Computed values

C3Nb4Si MAX phase was studied in r²SCAN, where its N(EF) equals 0.45 per eV per atom. Within r2SCAN+rVV10, Cl2Cu2ITl in P2_1/m, #11 is found to have an electron occupation of the 6s subshell per thallium atom of 2.0, an occupied Tl 6s band centre relative to the VBM of -4.29 eV, an electron occupation of the 6p subshell per thallium atom of 0.8, an electron occupation of the 3d subshell per copper atom of 9.8, an occupied Cu 3d band centre relative to the VBM of -1.31 eV and an electron occupation of the 5p subshell per iodine atom of 5.3. Within r2SCAN+rVV10, AlH4 in P-31m, #162 is found to have a me* in the ab plane of 0.33 m_0. Within DFT-LDA, AlF6Sr in Fm-3m, #225 (same cell size and shape as CaAlF6) is found to have a lowest optical phonon frequency at Γ (imaginary shown as negative) of -118.8 cm-1. Within r2SCAN+U+rVV10, CdMnBr4 in R-3m is found to have a me* in the ab plane of 0.31 m_0 and a c-axis electron effective mass of 0.38 m_0. Within r2SCAN+rVV10, MgPSn in C2/m, #12 is found to have an interband imaginary permittivity ε″ at 3 eV of 10 and an interband imaginary permittivity ε″ at 5 eV of 13. Within optB88-vdW, AuRhTe2 in R-3m, #166 is found to have a DOS near EF (about ±0.2 eV) of 0.253 states/eV per atom and an average band velocity magnitude at EF of 3.767 10⁵ m/s. Within r²SCAN, AsCuSe in P-3m1, #164 is found to have an interband imaginary permittivity ε″ at 0.5 eV of 31, an interband imaginary permittivity ε″ at 0.75 eV of 17, an interband imaginary permittivity ε″ at 1 eV of 13, an interband imaginary permittivity ε″ at 1.25 eV of 10, an interband imaginary permittivity ε″ at 1.5 eV of 9.3 and an interband imaginary permittivity ε″ at 2 eV of 9.3. Within r²SCAN, WPt6In in P4/mmm is found to have an elastic stiffness C11 of 352 GPa, an elastic stiffness C12 of 198 GPa, an elastic stiffness C13 of 193 GPa, an elastic stiffness C33 of 336 GPa, an elastic stiffness C44 of 85.4 GPa and an elastic stiffness C66 of 114 GPa. Within HSE, CrF6In3 in Fm-3m, #225 is found to have a largest unsigned sphere-projected magnetic moment among chromium sites of 2.44 μB. BrInTe in P2_1/c, #14 was studied in r2SCAN + spin-orbit coupling, where its Seebeck coefficient S (undoped, DOS scattering, 900 K) equals 48 μV K⁻¹. Al4PdSr in Pmma, #51 was studied in r²SCAN, where its B0 equals 56 GPa.